{"compound": "Ag₂Sc₂HfS₆", "space_group": "P-31m", "method": "HSE06", "theoretical band gap [eV]": 1.86}
{"compound": "UO₂(HSO₄)₂", "space_group": "P2₁/c", "method": "HSE06", "theoretical band gap [eV]": 4.84}
{"compound": "Cs₆SCl₂", "space_group": "Pnnm", "method": "HSE06", "theoretical band gap [eV]": 0.00}
{"compound": "K2EuGeSe5", "space_group": "P21/c", "method": "HSE06", "theoretical band gap [eV]": 1.66, "lab value": "band gap = 1.84 eV (monoclinic)"}
{"compound": "ordered Ge₀.₅Si₂.₅C", "space_group": "Pmm2", "system": "+1.2% uniaxial strain parallel to [100]", "method": "r²SCAN+SOC", "theoretical band gap [eV]": 0.00}
{"compound": "La2Ni8Sb", "space_group": "Amm2", "method": "r2SCAN", "theoretical band gap [eV]": 0.00}
{"compound": "Zn₃TeS₂", "space_group": "Cc", "method": "HSE06", "theoretical band gap [eV]": 2.50}
{"compound": "Rb₂PaUTe₄", "space_group": "P2/m", "method": "HSE06", "theoretical band gap [eV]": 0.00}
{"compound": "ordered Cd₀.₁₂₅Hg₀.₈₇₅Te", "space_group": "C2/m", "system": "at 2 GPa", "method": "PBEsol", "theoretical band gap [eV]": 0.00}
{"compound": "Li₂Mg₆Pd", "space_group": "P-3m1", "method": "r2SCAN", "theoretical band gap [eV]": 0.00}
{"compound": "MgGaScSe2STe", "space_group": "P1", "system": "on the lattice of MgGaAlSe2STe", "method": "SG4", "theoretical band gap [eV]": 1.41}
{"compound": "BaCu2SnSeS3", "space_group": "P1", "method": "r²SCAN+rVV10", "theoretical band gap [eV]": 1.12, "lab value": "BaCu2SnSeS3 (P31): band gap = 1.8 eV"}
{"compound": "RuCu₇", "space_group": "Fm-3m", "method": "LDA", "theoretical band gap [eV]": 0.00}
{"compound": "ordered KBa₀.₅Sr₀.₅Br₃", "space_group": "P2₁/c", "method": "r²SCAN+rVV10", "theoretical band gap [eV]": 5.10}
{"compound": "C₇H₄F₂Se", "space_group": "P2₁/m", "method": "HISS+SOC", "theoretical band gap [eV]": 2.24}
{"compound": "Y6Ge3TeS2", "space_group": "C2/m", "method": "HSE06", "theoretical band gap [eV]": 0.00}
{"compound": "Rb₂CePuSe₄", "space_group": "P2/m", "method": "HSE06", "theoretical band gap [eV]": 2.21}
{"compound": "Li2PbGeSe4", "space_group": "I-42m", "method": "evGW@r²SCAN", "remark": "doubtful: the result may have an error that comes from the set-up or the analysis", "theoretical band gap [eV]": 2.09}
{"compound": "zircon-type YbAsO₄", "method": "HSE06", "remark": "4f levels left out", "theoretical band gap [eV]": 5.98}
{"compound": "ZnMn₄S₈", "space_group": "F-43m", "method": "HSE06", "theoretical band gap [eV]": 0.00}
{"compound": "ZrPd₉Ag₂", "space_group": "P4/mmm", "method": "r2SCAN", "theoretical band gap [eV]": 0.00}
{"compound": "TlScF₆", "space_group": "R-3", "method": "M06-SX", "theoretical band gap [eV]": 6.77}
{"compound": "ZnBe₄(CN₂)₅", "space_group": "C2", "method": "r²SCANh", "theoretical band gap [eV]": 4.78}
{"compound": "CuMn₂Se₂S₂", "space_group": "F-43m", "method": "r2SCAN", "theoretical band gap [eV]": 0.00}
{"compound": "HgCr2O7", "space_group": "P32", "method": "HSE06", "theoretical band gap [eV]": 3.20}
{"compound": "Na₂H₂S", "space_group": "C2/c", "method": "PBEsol", "theoretical band gap [eV]": 3.59}
{"compound": "ordered Mo₀.₅W₀.₅GeSi", "space_group": "C2/m", "method": "r²SCAN+D3(BJ)+SOC", "theoretical band gap [eV]": 0.00}
{"compound": "WNb₃S₇Te", "space_group": "Pm", "system": "-1.2% (001) biaxial strain", "method": "r²SCAN+rVV10", "theoretical band gap [eV]": 0.00}
{"compound": "BaCa₂O₃", "space_group": "P-3m1", "method": "DD-r²SCANH with spin-orbit coupling", "theoretical band gap [eV]": 4.98}
{"compound": "DyCu2Si2", "space_group": "I4/mmm", "system": "+2% uniaxial strain along [001], other dimensions held", "method": "PBEsol+SOC", "theoretical band gap [eV]": 0.00}
{"compound": "Ta₅Al", "space_group": "C2/m", "system": "at 9 GPa", "method": "PBEsol", "theoretical band gap [eV]": 0.00}
{"compound": "Sr₂InZrO₆", "space_group": "P2₁/c", "method": "HSE06", "theoretical band gap [eV]": 0.00}